First-principles data

1. Cu6Sn5 in C2/c: HSE06 E$_{f}$ -0.02 eV per atom [measured: formation enthalpy = -77.4 kJ/mol (η', 298 K)]
2. ordered InP$_{0.5}$As$_{0.5}$ in #115: PET-OMAD-S+D3(BJ) (machine-learned potential) (remark: without LO-TO splitting) ω$_{max}$(Γ) 311 1/cm
3. Co$_{3}$Ge$_{2}$PtSi$_{2}$Zr$_{2}$ in #6, superlattice period 2 + 2: PBEsol mean density of states in a window of roughly ±0.4 eV centred on E$_{F}$ 0.533 states/eV per atom
4. K5Ni4Fe2O16 in P-3m1: r2SCAN (remark: the magnetic order is undecided) maximum local magnetic moment 1.27 μB, saturation magnetic polarisation J$_{s}$ 0.03 T, magnitude of the spin polarization at the Fermi level 39 %
5. DyPt₂Si₂ (dysprosium platinum silicide) in P4/nmm: r2SCAN mean Bader basin volume V$_{Bader}$ of Dy 15.8 Å³, mean Bader basin volume V$_{Bader}$ of Pt 23.5 Å³, mean Bader basin volume V$_{Bader}$ of Si 11.3 Å³
6. HfO$_{6}$Sc$_{2}$V in #146: r2SCAN+U largest spin magnetic moment in an atom-centered sphere 2.21 μB
7. yavapaiite-type BaGeO$_{8}$P$_{2}$ (11$\bar{2}$) surface, top layer O, then O and 2 O: r2SCAN shift of the outer O atoms toward the vacuum, relative to the slab midplane -0.12 Å
8. IrSnTa$_{6}$ in #200: r2SCAN perceptual lightness L* 84, CIELAB a* (+ red, − green) 1, CIELAB b* 7, metric chroma C*$_{ab}$ 7
9. Cu$_{2}$HgSSnTe$_{3}$ in #8, under 1.5 GPa: PBEsol lowest zone-centre optic mode frequency (negative when imaginary) 34.29 1/cm
10. Ba$_{2}$NpO$_{6}$Zn in #225: r2SCAN+U distance to the convex hull 0.0 meV atom⁻¹, mass density 7.65 g/cm3
11. C$_{2}$H$_{14}$F$_{4}$O$_{5}$SZr in #2: r2SCAN+rVV10 effective mass m$_{n}$* for electrons 15° away from the a axis 19 mₑ, electron effective mass at 19° from the normal to the ac plane 27 mₑ, m$_{e}$* at 19° from [01$\bar{1}$] 40 mₑ
12. AgK$_{2}$Se$_{4}$Ta in #70: r2SCAN+rVV10 distance to the convex hull 0.0 meV atom⁻¹, crystal binding energy relative to isolated atoms 4.07 eV per atom, mass density 4.76 g/cm3, formation energy with SOC -1.052 eV per atom
13. GaScZr in #194: r2SCAN perceptual lightness L* 73, CIELAB a* (+ red, − green) 4, CIELAB b* 0.00, metric chroma C*$_{ab}$ 4
14. Ag$_{3}$CaNi$_{4}$O$_{12}$ in #204: r2SCAN Curie point 470 K, magnetic ordering temperature in the mean-field approximation 648 K, asymptotic Curie temperature 648 K, spin-wave bandwidth 954 meV
15. cubic Si(100) covered by tetragonal CaHCl(001), coincidence cell 2: r2SCAN+rVV10 with HSE06 band edges valence band offset ΔE$_{v}$ (positive if lower in Si) -2.37 eV, conduction band offset ΔE$_{c}$ (positive if lower in Si) 1.43 eV
16. Ag$_{2}$BaP$_{2}$Sr in #164: HSE06 lowest zone-centre optic mode frequency (negative when imaginary) 75.24 1/cm